First-principles data

Cu2ScAlO4 [No. 12] was studied in r2SCAN, where its magnetic moment per formula unit equals 0.00 μB. Within r2SCAN, MgZrFe4 [F-43m] is found to have a magnetic moment per formula unit of 7.88 μB. Mn2CoZnF8 [No. 10] was studied in PBEsol (remark: another spin order may be lower), where its magnetic moment per formula unit equals 13.00 μB. Within rMS-RPBEl, NaAu3MnTe4 [No. 215] (remark: another spin order may be lower) is found to have a magnetic moment per formula unit of 3.13 μB.